DFT results

Within DFT-HSE06, Ga5Te6 in C2/m is found to have a lowest optical phonon at the zone centre (negative if imaginary) of 45.33 cm⁻¹.
Within r²SCAN+rVV10, ZnSbN in Cm, monoclinic is found to have a shear modulus of 6.6 GPa, a Young's modulus of 17.6 GPa, a Poisson ratio of 0.33, a density of 4.77 g/cm³, a hydrostatic bulk modulus of 10.4 GPa and a universal anisotropy index of 18.
Within DFT-r2SCAN, strontium lutetium oxide (Sr$_3$Lu$_4$O$_9$) in R3, rhombohedral is found to have a nearest neighbours (Lu–O) of 2.16 Å and a nearest neighbours (Sr–O) of 2.49 Å.
Within r²SCAN+U shifted to the HSE06 gap, calcium vanadium oxide (Ca$_6$VO$_8$) in I4/mmm, tetragonal is found to have a refractive index at long wavelengths of 1.85, an electronic permittivity of 3.44, a refractive index at 589 nm of 1.89, a Abbe number of 28, an onset of direct absorption at 1 per μm of 3.01 eV and a calculated onset above band gap of 0.28 eV.
a (101)-oriented CdBeGe$_2$N$_4$ surface in I-4, tetragonal was studied in DFT-r2SCAN (remark: may be polar), where its surface energy equals 1.8 J/m2.
Within DFT-r2SCAN, scandium nickel phosphide (Sc$_2$Ni$_3$P$_4$) in P-4m2, tetragonal is found to have a unscreened plasma energy of free electrons of 3.53 eV, a least unscreened plasma energy over polarisations of 3.19 eV, a lowest plasmon of 19.88 eV, a sunlight absorbed by an opaque piece of 48 %, a daylight through a 10 nm film of 27 % and a width of hyperbolic range of 0.00 eV.
C$_{13}$H$_{17}$ClN$_2$O in P-1, triclinic was studied in DFT-HSE06, where its calculated least direct gap equals 4.86 eV and its calculated band gap with spin-orbit coupling equals 4.86 eV.
Within r²SCAN+U, nickel cobalt fluoride (NiCoF$_4$) in Cmmm, orthorhombic (temp. 600 K) is found to have a lattice thermal conductivity of 5.8 W/(m K), an isotopically pure lattice thermal conductivity of 5.8 W/(m K), a lattice thermal conductivity in 100 nm grains of 4.9 W/(m K), a lattice thermal diffusivity of 1.7 mm²/s, an isochoric heat capacity of 3.47 MJ/(m³ K) and a heat capacity weighted anharmonic linewidth percent of frequency of 4.4.
YScZn$_{17}$ intermetallic in R3m, rhombohedral was studied in DFT-r2SCAN, where its reflectance (450 nm) equals 65 %, its reflectance (550 nm) equals 58 %, its reflectance (633 nm) equals 58 % and its reflectance (650 nm) equals 58 %.
Within r²SCAN+rVV10, a (10-14) slab of rubidium gadolinium selenide (RbGdSe$_2$) in R-3m, rhombohedral (Se termination above RbGd, from the bulk band edges) is found to have a surface electron affinity of 2.5 eV.
Within DFT-r2SCAN, MoIrPt intermetallic in Imm2, orthorhombic is found to have a shear modulus of 168 GPa, a Young's modulus of 427 GPa, a Poisson ratio of 0.27, a density of 18 g/cm³, a hydrostatic bulk modulus of 312 GPa and a universal anisotropy index of 0.57.
Cs$_2$CdSn intermetallic in Cmcm, orthorhombic was studied in r²SCAN shifted to the HSE06 gap, where its calculated onset above band gap equals 0.38 eV, its onset of direct absorption at 10 per μm equals 1.54 eV, its direct absorption at 589 nm equals 36 per μm and its efficiency of an ideal solar cell 0.5 μm thick by direct absorption equals 17.1 %.
Within DFT-r2SCAN, Sr2NbO3N in Cmcm is found to have an energy of formation of -2.7 eV/atom.
Within DFT-r2SCAN, barium lanthanum iridium oxide (BaLaIrO$_6$) in P312, trigonal is found to have a mean Bader basin volume (Ba) of 26.7 Å³, a mean Bader basin volume (La) of 19.8 Å³, a mean Bader basin volume (Ir) of 10.2 Å³ and a mean Bader basin volume (O) of 16.6 Å³.
Within MACE-MPA-0 (machine-learned potential), Ba$_2$SiGe in Amm2, orthorhombic (remark: without LO-TO splitting) is found to have a top optical phonon of 223 cm-1.
pyrite-type CdO$_2$ was studied in DFT-r2SCAN, where its lattice thermal conductivity in its best direction at 300 K by the Boltzmann equation in r2SCAN equals 9.78 W/(m K).
Ti2Pd2GeSi in R3m (+2.4% biaxial strain in the (0001) plane, other dimensions held) was studied in DFT-r2SCAN, where its lowest optical phonon at the zone centre (negative if imaginary) equals 61.00 cm⁻¹.
Within DFT-r2SCAN, Sr$_2$Pd$_3$Ga$_2$ intermetallic in C2/m, monoclinic is found to have a resistivity times mean free path along worst axis of 37.8 ×10⁻¹⁶ Ω m².
Within r²SCAN+rVV10, orthorhombic Cu$_3$Sn (100) grown on orthorhombic ScAlN$_2$ (010) [wurtzite (10-10)] is found to have a shortest distance across of 2.04 Å and an interface dipole of 2.37 eV.
palladium selenide (Pd$_5$Se) in Cmmm, orthorhombic was studied in DFT-r2SCAN, where its mean interband ε2 from 800 to 2500 nm equals 52.
Within DFT-r2SCAN, La4Rh in Pm is found to have a plasma frequency of 1.57 eV, a rms Fermi velocity of 1.72 ×10⁵ m/s, a resistivity times mean free path of 36.7 ×10⁻¹⁶ Ω m², a lowest plasma frequency of 1.53 eV, a highest plasma frequency of 1.61 eV and a resistivity times mean free path along best axis of 35.3 ×10⁻¹⁶ Ω m².
lanthanum iron tin oxide (LaFe$_2$SnO$_6$) in P1, triclinic (temp. 600 K) was studied in r²SCAN+U, where its frequency below which heat is carried in 100 nm grains (50%) equals 58 cm-1 and its frequency below which heat is carried in 100 nm grains (90%) equals 220 cm-1.
sodium lithium aluminum selenide (NaLiAl$_2$Se$_4$) in I-4, tetragonal was studied in DFT-PBEsol (remark: doubtful: the cell and its end members may not have kept one structure), where its energy of mixing from LiAlSe2 and NaAlSe2 in the I-42d structure equals 17.25 meV/atom.
Ag$_2$As$_2$O$_7$ in C2/m, monoclinic was studied in DFT-r2SCAN, where its elastic constant (C46) equals 14.9 GPa.